## FeIr8 (I4/mmm)
r2SCAN results
electronic density of states at the Fermi level N(E_F): 0.87 per eV per atom